First-principles data

Crystal, Symmetry, Functional, Volume of the unit cell (3 atoms) [Å³], Volume per atom [Å³]
YRuZn, P-6m2, BEEF-vdW, 58.79, 19.60